monoclinic Bi2PtPdSr (P2_1/m, #11) by r2SCAN+rVV10 → elastic constant (C46) -3.5 GPa